Computed values

HSE run on YbZn2As2 in P-3m1 finished: calculated least direct gap = 0.86 eV, calculated band gap with spin-orbit coupling = 0.53 eV, calculated least direct gap with spin-orbit coupling = 0.77 eV
HSE06 with spin–orbit coupling run on tetragonal TlSe in I4/mcm, holes finished: Seebeck coefficient at 900 K (doping 1e+18 per cm³) = -86 μV/K, Seebeck coefficient at 900 K (doping 1e+19 per cm³) = 216 μV/K, Seebeck coefficient at 900 K (doping 1e+20 per cm³) = 152 μV/K
a dielectric-dependent hybrid with spin–orbit coupling run on NaSb0.25Ta0.75O3–Sr0.5Pb0.5Ti0.75Ge0.25O3 heterointerface, (001) orientation, at the in-plane lattice constant of NaSb0.25Ta0.75O3 finished: hole barrier from the first layer into the second = -1.703 eV, calculated first layer's gap = 4.882 eV, calculated second layer's gap = 2.644 eV
r²SCAN run on MgAu7Al2 in I4/mmm finished: field gradient Vzz (Mg) = 0.04 ×10²¹ V/m², field gradient's asymmetry (Mg) = 0.00, quadrupole coupling size (Mg) = 0.212 MHz, highest NQR line (Mg) = 0.064 MHz, field gradient Vzz (Al) = 0.77 ×10²¹ V/m², field gradient's asymmetry (Al) = 0.00
revTPSS run on post-aragonite SrCO3 in Pmmn finished: hole mass (harmonic mean over directions) = 1.669 m_e
r²SCAN run on ScZr5Ga3 in P6_3/mcm finished: resistivity times mean free path along worst axis = 30.9 ×10⁻¹⁶ Ω m², spin polarisation of current = -6 %
HSE06 with spin–orbit coupling run on Sr5As4 in Cmce finished: undoped Seebeck coefficient (600 K) = 11 μV/K, undoped Seebeck coefficient (900 K) = -28 μV/K
r²SCAN run on Co5PdS8 in F-43m finished: electrons per atom (filled shells, Co 3d) = 7.6, band centre from the Fermi level (filled shells, Co 3d) = -2.07 eV, electrons per atom (filled shells, Pd 4d) = 9.0, band centre from the Fermi level (filled shells, Pd 4d) = -3.06 eV, electrons per atom (filled shells, S 3p) = 4.5, band centre from the Fermi level (filled shells, S 3p) = -4.25 eV